Computed values

Calculations on mobile holes (h⁺) in TiSnO₃ [P2₁/m] with r²SCAN+SOC yield a Seebeck coefficient at 600 K (doping 1e+18 per cm³) of 661 μV/K, a Seebeck coefficient at 600 K (doping 1e+19 per cm³) of 463 μV/K, a Seebeck coefficient at 600 K (doping 1e+20 per cm³) of 268 μV/K and a Seebeck coefficient at 600 K (doping 1e+21 per cm³) of 102 μV/K.

With r²SCAN+SOC, we obtain for mobile holes (h⁺) in ferroelectric CsH₂AsO₄ (remark: The holes are so heavy that they may hop rather than move in bands, which the calculation assumes) a Seebeck coefficient at 600 K (doping 1e+18 per cm³) of 824 μV/K, a Seebeck coefficient at 600 K (doping 1e+19 per cm³) of 626 μV/K, a Seebeck coefficient at 600 K (doping 1e+20 per cm³) of 427 μV/K and a Seebeck coefficient at 600 K (doping 1e+21 per cm³) of 229 μV/K.